Calculated properties

| formula | space group | method | remark | result |
|---|---|---|---|---|
| ordered Mg0.4Cd0.6S | I-4m2, #119 | r2SCAN meta-GGA | - | unit cell volume (20 atoms) 484.9 Å³ |
| Na2ZnSnSeTe3 | Cm | HISS | - | unit cell volume 540.9 Å³; number of formula units Z 2 |
| In6BP5As2 | I4mm, #107 | PET-OMAD-S (machine-learned potential) | - | unit cell volume (28 atoms) 571.9 Å³; volume per atom 20.43 Å³ |
| TaWS4 | Cm, #8 | r²SCAN+rVV10 | - | unit cell volume 449.1 Å³; number of formula units Z 4; volume per atom 18.71 Å³ |
| ScAlN2 | R3m, #160 | BEEF-vdW | - | unit cell volume (hexagonal axes) 152.4 Å³; number of formula units Z 3 |
| double perovskite Ba2MgWO6 | Fm-3m, #225 | HSE06 hybrid DFT | - | unit cell volume 530.8 Å³; number of formula units Z 4 |
| Mn2Tc2O7 | I41/amd, #141 | PBE+U | - | unit cell volume 514.8 Å³; number of formula units Z 4 |
| In3Ga2AsNSb3 | P1 | N12 | - | unit cell volume (Z = 1) 261.1 Å³ |
| Ca2AuN | R3m, #160 | PET-MAD-S 1.6 (machine-learned potential) | - | unit cell volume (hexagonal axes, 12 atoms) 241.3 Å³ |
| K2Sc2HfTe6 | C2/m, #12 | r²SCAN+rVV10 | - | unit cell volume 745.4 Å³; number of formula units Z 2 |
| MoSeTe | P21/m, #11 | PBE+D3(BJ) | - | unit cell volume 268.0 Å³; number of formula units Z 4 |
| TaCu | C2/m | MACE-MPA-0 (machine-learned potential) | - | unit cell volume (Z = 10) 306.6 Å³ |
| Co3Pt | P-6m2 | DFT-LDA | - | unit cell volume 46.20 Å³; number of atoms in the cell 4 |
| Mn5Fe3 | I4/mmm, #139 | DFT (PBEsol) | doubtful | unit cell volume (Z = 2) 162.3 Å³ |
| CsCuAmSe3 | Cmcm, #63 | r²SCAN+rVV10 | - | unit cell volume (Z = 4) 695.5 Å³ |
| GaAl6Sb7 | R3m, #160 | MACE-MPA-0+D3(BJ) (machine-learned potential) | - | unit cell volume (hexagonal axes) 1214 Å³; number of formula units Z 3; volume per atom 28.90 Å³ |
| TlNaPb2I6 | P4/mmm | PET-MAD-S 1.6 (machine-learned potential) | - | unit cell volume (10 atoms) 495.9 Å³ |
| WCo5 | Cmmm, #65 | DFT (PBEsol) | - | unit cell volume (12 atoms) 130.8 Å³ |
| B2 HfCo | Pm-3m, #221 | DFT-LDA | doubtful | unit cell volume 29.04 Å³; number of formula units Z 1; volume per atom 14.52 Å³ |
| NaLiS | P4/nmm, #129 | PBEsol+D3(BJ) | - | unit cell volume (6 atoms) 98.09 Å³ |
| KPaBr5 | C2/c | r²SCAN+rVV10 | - | unit cell volume 1018 Å³; number of atoms in the cell 28 |
| Ta6O | C2/m, #12 | r2SCAN meta-GGA | - | unit cell volume (14 atoms) 227.8 Å³ |
| ZnTe | P42/mnm, #136 | HSE06 hybrid DFT | - | unit cell volume (8 atoms) 244.3 Å³ |
| In2PbI6 | R3, #146 | DFT (PBEsol) | - | unit cell volume (hexagonal axes, 27 atoms) 1085 Å³ |